Simulation summary

Calculations on AgRuF5 (C2/c) with r²SCAN yield an E above hull of 15 meV per atom, a crystal binding energy relative to isolated atoms of 3.70 eV per atom and a volumetric mass density of 4.70 g/cm3.
Calculations on C14H13BrN2PdS (P-1) with r2SCAN+rVV10 yield an E above hull of 255 meV per atom, a crystal binding energy relative to isolated atoms of 4.90 eV per atom and a volumetric mass density of 2.10 g/cm3.
Calculations on Li2CsBrCl2 (Cmcm) with r2SCAN+rVV10 yield an E above hull of 47 meV per atom, a crystal binding energy relative to isolated atoms of 3.41 eV per atom and a volumetric mass density of 3.04 g/cm3.
As measured, Na4Be2SnSi6O18·2H2O (C2/c) has a density of 2.92 g/cm³ (sorensenite, from X-ray cell). Calculations on Na4Be2SnSi6O18·2H2O (C2/c) with r²SCAN yield an E above hull of 0.0 meV per atom, a crystal binding energy relative to isolated atoms of 5.45 eV per atom, a volumetric mass density of 2.94 g/cm3 and a heat of formation with spin-orbit effects included of -2.491 eV per atom.
Calculations on S24AsI3 (R3m) with r2SCAN+rVV10 yield an E above hull of 0.0 meV per atom, a crystal binding energy relative to isolated atoms of 2.93 eV per atom, a volumetric mass density of 2.68 g/cm3 and a heat of formation with spin-orbit effects included of -0.027 eV per atom.
Calculations on gadolinium oxytelluride (I4/mmm) with r²SCAN yield an E above hull of 0.0 meV per atom, a crystal binding energy relative to isolated atoms of 6.39 eV per atom, a volumetric mass density of 7.95 g/cm3 and a heat of formation with spin-orbit effects included of -3.185 eV per atom.
With r2SCAN+rVV10, we obtain for C14H12Cl2OS (P1) an E above hull of 207 meV per atom, a crystal binding energy relative to isolated atoms of 4.90 eV per atom and a volumetric mass density of 1.53 g/cm3.
Calculations on Cr3Co3Sb2O16 (P1) with r2SCAN+U yield an E above hull of 167 meV per atom, a volumetric mass density of 5.37 g/cm3 and a heat of formation with spin-orbit effects included of -1.497 eV per atom.
Experimentally, Cu4GeS4 (P21/c) has a density of 4.789 g/cm³ (single crystal, calculated from X-ray cell). With r²SCAN, we obtain for Cu4GeS4 (P21/c) an E above hull of 55 meV per atom, a crystal binding energy relative to isolated atoms of 3.80 eV per atom and a volumetric mass density of 4.83 g/cm3.
Calculations on NpRb3O4 (P2/c) with r2SCAN+U yield an E above hull of 0.0 meV per atom and a volumetric mass density of 5.77 g/cm3.
With r²SCAN, we obtain for SnNbP3O12 (R3c) an E above hull of 0.0 meV per atom, a crystal binding energy relative to isolated atoms of 5.60 eV per atom, a volumetric mass density of 3.38 g/cm3 and a heat of formation with spin-orbit effects included of -2.430 eV per atom.
Calculations on C44H22F4N4 (P-1) with r2SCAN+rVV10 yield an E above hull of 310 meV per atom, a crystal binding energy relative to isolated atoms of 5.61 eV per atom and a volumetric mass density of 1.53 g/cm3.
Calculations on ytterbium oxyhydroxide (Pnma) with r²SCAN yield an E above hull of 27 meV per atom, a crystal binding energy relative to isolated atoms of 5.08 eV per atom, a volumetric mass density of 7.44 g/cm3 and a heat of formation with spin-orbit effects included of -2.596 eV per atom.
With r2SCAN+U+rVV10, we obtain for TiAl2Br8 (Pnnm) an E above hull of 0.0 meV per atom and a volumetric mass density of 3.66 g/cm3.
Calculations on TcAg2TlCl8 (P-1) with r2SCAN+rVV10 yield an E above hull of 60 meV per atom, a crystal binding energy relative to isolated atoms of 3.05 eV per atom, a volumetric mass density of 4.60 g/cm3 and a heat of formation with spin-orbit effects included of -0.883 eV per atom.
Calculations on AuCsP2S7 (C2/c) with r2SCAN+rVV10 yield an E above hull of 0.0 meV per atom, a crystal binding energy relative to isolated atoms of 3.52 eV per atom, a volumetric mass density of 3.56 g/cm3 and a heat of formation with spin-orbit effects included of -0.506 eV per atom.
Calculations on Zr2AgNa3Se6 (C2/m) with r²SCAN yield an E above hull of 18 meV per atom, a crystal binding energy relative to isolated atoms of 4.08 eV per atom and a volumetric mass density of 4.88 g/cm3.
Calculations on AlY3O (Cmcm) with r²SCAN yield an E above hull of 36 meV per atom, a crystal binding energy relative to isolated atoms of 5.21 eV per atom and a volumetric mass density of 4.75 g/cm3.
Calculations on InK5O4 (Pmmn) with r²SCAN yield an E above hull of 13 meV per atom, a crystal binding energy relative to isolated atoms of 3.26 eV per atom and a volumetric mass density of 2.95 g/cm3.
Measurements on Y2S3 (P21/m) find a cohesive energy of 5.91 eV per atom (heats of formation). Measurements on Y2S3 (monoclinic, P21/m) find a density of 3.87 g/cm³ (theoretical density). Calculations on yttrium sulfide (Pnma) with r²SCAN yield an E above hull of 17 meV per atom, a crystal binding energy relative to isolated atoms of 5.81 eV per atom and a volumetric mass density of 4.20 g/cm3.
With r2SCAN+rVV10, we obtain for CaCs6S4 (P63mc) an E above hull of 3 meV per atom, a crystal binding energy relative to isolated atoms of 3.24 eV per atom and a volumetric mass density of 3.72 g/cm3.
With r2SCAN+U, we obtain for FeAgRb2F6 (Fm-3m) an E above hull of 0.0 meV per atom and a volumetric mass density of 4.58 g/cm3.
Calculations on C18H14FN3O2S2 (P-1) with r2SCAN+rVV10 yield an E above hull of 284 meV per atom, a crystal binding energy relative to isolated atoms of 5.07 eV per atom and a volumetric mass density of 1.60 g/cm3.
Calculations on Cs2CuAuF8 (Immm) with r²SCAN yield an E above hull of 26 meV per atom, a crystal binding energy relative to isolated atoms of 3.37 eV per atom, a volumetric mass density of 5.25 g/cm3 and a heat of formation with spin-orbit effects included of -2.072 eV per atom.